PET-OMAD-S (machine-learned potential) run on LaGa6AlN8 in P-42m, No. 111 finished: unit cell volume = 196.6 Å³, number of formula units Z = 1
r²SCAN+rVV10 run on HgP2 in P-3m1 finished: unit cell volume = 68.55 Å³, number of atoms in the cell = 3
r2SCAN run on antifluorite Li2Se in Fm-3m finished: unit cell volume (12 atoms) = 213.3 Å³
r2SCAN run on LaZr2Zn in P4mm finished: unit cell volume (4 atoms) = 97.36 Å³
r2SCAN run on CoSn2Si2 in P1, No. 1 finished: unit cell volume = 1643 Å³, number of formula units Z = 15
r2SCAN run on Ba2TeH2 in I4/mmm finished: unit cell volume (Z = 2) = 270.1 Å³
r2SCAN run on Zn7Ga2H2Te9 in Amm2, No. 38 finished: unit cell volume = 1113 Å³, number of formula units Z = 2
LDA run on SbSeO in I4/mmm, No. 139 finished: unit cell volume (12 atoms) = 220.7 Å³, volume per atom = 18.39 Å³
CHGNet 0.3.0 (machine-learned potential) run on magnesium metavanadate in C2/m, No. 12 finished: unit cell volume (18 atoms) = 249.8 Å³
HSE06 run on cubic perovskite LAO finished: unit cell volume = 53.85 Å³, number of formula units Z = 1
HSE06 run on orthorhombic platinum silicide in Pnma, No. 62 finished: unit cell volume = 119.5 Å³, number of atoms in the cell = 8, volume per atom = 14.94 Å³
MS1 run on GeSiO4 in P2221 finished: unit cell volume = 186.1 Å³, number of atoms in the cell = 12
PBEsol run on Al8C3Sn3 in C2/m finished: unit cell volume = 486.9 Å³, number of atoms in the cell = 28
PET-OMat-S (machine-learned potential) run on SrRhZn in Imma, No. 74 finished: unit cell volume = 244.5 Å³, number of atoms in the cell = 12
r2SCAN run on FeCo4Zn2 in Cmmm, No. 65 finished: unit cell volume = 170.8 Å³, number of atoms in the cell = 14, volume per atom = 12.20 Å³
r2SCAN run on Sr2Pt2Ag in Immm, No. 71 finished: unit cell volume = 239.9 Å³, number of atoms in the cell = 10
r²SCAN+U run on SmVO3 in Pnma finished: unit cell volume = 232.6 Å³, number of formula units Z = 4
r2SCAN run on SrBiBO4 in C2/m finished: unit cell volume (28 atoms) = 398.2 Å³, volume per atom = 14.22 Å³
r²SCAN+rVV10 run on TaSn3Se8 in P3m1, No. 156 finished: unit cell volume (12 atoms) = 306.0 Å³
r²SCAN+rVV10 run on Al2BN3 in Amm2, No. 38 finished: unit cell volume (Z = 4) = 263.8 Å³
SevenNet-l3i5 (machine-learned potential) run on KAu2PSe4 in I222, No. 23 finished: unit cell volume = 474.1 Å³, number of formula units Z = 2, volume per atom = 29.63 Å³
LDA run on Mo3SSe3Te2 in P3m1, No. 156 finished: unit cell volume = 184.2 Å³, number of formula units Z = 1
rSCAN run on CaMg5P4 in P-3m1, No. 164 finished: unit cell volume (Z = 1) = 203.3 Å³
r2SCAN run on zinc-blende indium(III) nitride finished: unit cell volume (8 atoms) = 125.0 Å³, volume per atom = 15.62 Å³
PET-OMat-S (machine-learned potential) run on ZnNi3O4 in Pm-3m, No. 221 (remark: not the ground state) finished: unit cell volume (8 atoms) = 77.20 Å³
r²SCAN+rVV10 run on BaLa3S4 in P63/mmc finished: unit cell volume (Z = 2) = 427.2 Å³
PET-OMAD-S (machine-learned potential) run on LaOs2Hg2C in P4/mmm, No. 123 finished: unit cell volume (Z = 1) = 106.8 Å³, volume per atom = 17.80 Å³
r2SCAN run on Y3ZrIn4 in P4/mmm, No. 123 finished: unit cell volume = 203.0 Å³, number of atoms in the cell = 8, volume per atom = 25.38 Å³
rigid-ion Morse (force field) run on Sr2Ti3O8 in C2/m, No. 12 finished: unit cell volume = 360.8 Å³, number of formula units Z = 2, volume per atom = 13.88 Å³
r2SCAN run on ScTiIn2 in P4/mmm, No. 123 finished: unit cell volume = 82.92 Å³, number of atoms in the cell = 4
PBE run on CoAg in R-3m, No. 166 finished: unit cell volume (hexagonal axes, Z = 3) = 87.42 Å³
PBEsol run on ZrPtGe in Pnma finished: unit cell volume = 201.5 Å³, number of formula units Z = 4